Simulation summary

We ran HSE06 hybrid DFT on skutterudite iridium triphosphide and found that its calculated band-gap energy is 0.7 eV.

When Ta2Ni2Rh (P4/mbm) is calculated with r2SCAN meta-GGA, the Ta-5d N(E_F) per eV per Ta atom is 0.36, the Ni-3d N(E_F) per eV per Ni atom is 0.21 and the Rh-4d N(E_F) per eV per Rh atom is 0.20.

We ran r2SCAN meta-GGA on a neutral Ag interstitial in Au8AgIn2 (Immm) (33-atom cell, from the pure elements) and found that its energy of formation is 0.2 eV.

When Sr2TiRuO6 (I4/m) (P = 20 GPa) is calculated with DFT-LDA, the D(E) averaged from about 0.2 eV below to about 0.2 eV above E_F is 0.520 states/eV per atom, the spin polarisation near the Fermi level is -2.99 % and the largest local spin magnetic moment μ_spin is 0.323 Bohr magnetons.

When Li3VS3Se (R3m) is calculated with HSE06 hybrid DFT, the electron band mass is 2.08 m₀.

We ran SevenNet-l3i5 (machine-learned potential) on LaNiAl (C2/m) and found that its bulk elastic modulus is 59 GPa.

When MnSb2F8 (C2/m) is calculated with r2SCAN+U+rVV10, the T_CW is -2.6 K.

When a MgI2/BiOI heterobilayer is calculated with r2SCAN+rVV10 with HSE06 band edges, the conduction band offset of MgI2 with respect to BiOI is 2.42 eV.

We ran r2SCAN shifted to the HSE06 gap + SOC on Zn2GeTe4 (I-42m) and found that its calculated absorption edge offset above E_g is 0.52 eV, its direct-transition absorption onset at α = 10 × 10⁴ cm⁻¹ is 1.87 eV, its direct absorption coefficient at 589 nm is 20 per μm and its theoretical maximum power conversion efficiency of a 0.5 μm thick solar cell from direct absorption is 17.6 %.

We ran r2SCAN and r2SCAN+rVV10 on Ca3MgTe4 (Cmmm) and found that its static k value is 14.

We ran r2SCAN meta-GGA on BiZnO3 (P-1) and found that its electron band mass is 1.60 m₀.

We ran r2SCAN meta-GGA on a (0 0 1) slab of boron (B) (Pnnm) (terminated by B over B and 3 B) and found that its surface energy σ is 2.7 J m-2.